Simulation summary

- TiBa$_{2}$Se$_{4}$ [P2$_{1}$/m, #11]: r2SCAN+rVV10 electron effective mass along b 1.1 m_e, electron mass 9° off the c-axis 1.7 m_e, electron eff. mass (9° off the (100) normal) 10 m_e
- YEr$_{3}$Na$_{4}$Se$_{8}$ [R$\bar{3}$m, #166]: r2SCAN+rVV10 in-plane electron effective mass m*$_{ab}$ 0.47 m_e, m$_{e}$* along c 0.71 m_e